Simulation summary

Task: estimate the optB88-vdW result for a 2D sheet of tin monoxide (space group Pmn2$_1$) (3-layer-thick film).
Answer: energy of cleavage 0.31 J/m2

Q: What does r2SCAN give for ScIrSi3 (space group I4mm)?
A: The C$_{33}$ is 268.5 GPa, the C$_{44}$ is 43.59 GPa, the direction-averaged Drude plasma frequency is 4.079 eV, the bare in-plane plasma frequency ω$_p$,ab is 4.166 eV, the free-carrier plasma energy in the c direction is 3.899 eV and the product of resistivity and electron mean free path, averaged over directions is 19.59 10⁻¹⁶ Ω m².

Task: estimate the r2SCAN result for indium niobate (space group P-4m2).
Answer: conduction-band effective mass 0.73 m0

Q: What does r2SCAN, of the electrons alone, at long wavelengths give for KLiP$_2$O$_6$ (space group P2$_1$/c)?
A: The refractive index anisotropy (Δn) is 0.018 and the refr. index is 1.513.